We ran r²SCAN on KIn(SeO3)2 (P-3, #147) and found that its volume of the unit cell is 173.7 Å³, its number of atoms in the cell is 10 and its volume per atom is 17.37 Å³.